Computed values

| Formula | Symmetry | Functional | Remark | Result |
|---|---|---|---|---|
| orthorhombic Ga3IrMg2 | Cmcm, orthorhombic | r2SCAN meta-GGA | - | volume of the conventional unit cell (Z = 4) 391.0 Å³; volume per atom 16.29 Å³ |
| rhombohedral nickel(II) bromide | R-3m, rhombohedral | DFT-LDA | - | volume of the conventional unit cell (hexagonal axes, 9 atoms) 182.4 Å³ |
| tetragonal ZrAg2MgSe4 | I-4, tetragonal | HSE06 hybrid DFT | - | volume of the conventional unit cell 443.5 Å³; number of atoms in the cell 16 |
| tetragonal Cd4Ni | I4/mmm, tetragonal | r2SCAN meta-GGA | - | volume of the conventional unit cell (Z = 2) 219.4 Å³ |
| CsKTa2O6 | Fm-3m | HSE06 hybrid DFT | - | volume of the conventional unit cell 530.0 Å³; number of atoms in the cell 40 |
| cubic Mn5Ge3 | Im-3m, cubic | r2SCAN meta-GGA | doubtful | volume of the conventional unit cell 233.5 Å³; number of formula units Z 2 |
| cubic UKO3 | Pm-3m, cubic | LDA+U | - | volume of the conventional unit cell 79.73 Å³; number of formula units Z 1; volume per atom 15.95 Å³ |
| trigonal CdTl2Ca3 | P-3m1, trigonal | optB88-vdW | - | volume of the conventional unit cell (Z = 1) 173.4 Å³ |
| orthorhombic Na6TePo2 | Immm, orthorhombic | PET-MAD-S 1.6 (machine-learned potential) | - | volume of the conventional unit cell 604.0 Å³; number of atoms in the cell 18 |
| tetragonal BaGe2As2 | P4_2mc, tetragonal | r²SCAN+rVV10 | - | volume of the conventional unit cell (20 atoms) 529.2 Å³ |
| Sc2Pt2Al | Immm | DFT (PBEsol) | - | volume of the conventional unit cell 178.9 Å³; number of atoms in the cell 10 |
| spinel Sn3N4 | Fd-3m | r2SCAN meta-GGA | doubtful | volume of the conventional unit cell 738.0 Å³; number of formula units Z 8 |
| hexagonal ordered LiCaP0.5As0.5 | P-6m2, hexagonal | DFT-LDA | - | volume of the conventional unit cell (6 atoms) 112.6 Å³ |
| tetragonal FeLiBr4 | I-4, tetragonal | SCAN+rVV10 | doubtful: it relaxed to a cell whose proportions differ from the given one's by over 8% | volume of the conventional unit cell 351.0 Å³; number of formula units Z 2; volume per atom 29.25 Å³ |
| monoclinic Au2Zr6O | P2_1/c, monoclinic | r2SCAN meta-GGA | - | volume of the conventional unit cell 351.4 Å³; number of formula units Z 2 |
| BaPtAuBiSb | P21/m | DFT (PBEsol) | - | volume of the conventional unit cell 256.6 Å³; number of atoms in the cell 10 |
| trigonal ZrHf2SSe5 | P3m1, trigonal | rVV10 | - | volume of the conventional unit cell (Z = 1) 228.1 Å³ |
| tetragonal LiKSe | P4/nmm, tetragonal | HSE06 hybrid DFT | - | volume of the conventional unit cell (6 atoms) 146.5 Å³ |
| PdAl2Se4 | I-42m | HSE06 hybrid DFT | - | volume of the conventional unit cell (Z = 2) 331.2 Å³ |
| diaspore (aluminium oxyhydroxide) | Pnma, orthorhombic | r2SCAN meta-GGA | - | volume of the conventional unit cell (16 atoms) 117.4 Å³ |
| cubic spinel zinc germanate | - | rigid-ion Morse (force field) | - | volume of the conventional unit cell 562.4 Å³; number of formula units Z 8 |
| trigonal NiYBa8 | P-3m1, trigonal | r2SCAN meta-GGA | - | volume of the conventional unit cell (20 atoms) 1092 Å³; volume per atom 54.60 Å³ |
| CdGa2 | I4/mmm | r2SCAN meta-GGA | - | volume of the conventional unit cell (Z = 2) 116.0 Å³ |
| orthorhombic WTaHf | Imma, orthorhombic | r²SCAN+SOC | - | volume of the conventional unit cell (Z = 4) 227.1 Å³; volume per atom 18.93 Å³ |
| orthorhombic AuMgCsS2 | Cmme, orthorhombic | DFT (PBEsol) | - | volume of the conventional unit cell 524.7 Å³; number of formula units Z 4 |
| hexagonal Os3NiY2 | P6_3/mmc, hexagonal | r2SCAN meta-GGA | - | volume of the conventional unit cell (Z = 2) 207.6 Å³ |
| β-tellurium trioxide | - | DFT (PBEsol) | - | volume of the conventional unit cell (hexagonal axes, Z = 6) 280.5 Å³ |
| monoclinic BaSb3 | P2_1/c, monoclinic | r2SCAN meta-GGA | - | volume of the conventional unit cell 597.9 Å³; number of formula units Z 4; volume per atom 37.37 Å³ |
| orthorhombic Bi5RhMg2 | Cmcm, orthorhombic | r²SCAN+rVV10 | - | volume of the conventional unit cell (32 atoms) 876.8 Å³ |
| tetragonal RhLaAs | I4_1md, tetragonal | SCAN+rVV10 | - | volume of the conventional unit cell (Z = 4) 258.8 Å³; volume per atom 21.57 Å³ |
| orthorhombic Al6Co5Ag | Cmmm, orthorhombic | r2SCAN meta-GGA | doubtful | volume of the conventional unit cell 292.7 Å³; number of formula units Z 2; volume per atom 12.20 Å³ |
| monoclinic YCd4O10B3 | Cm, monoclinic | B3LYP | - | volume of the conventional unit cell (36 atoms) 442.8 Å³ |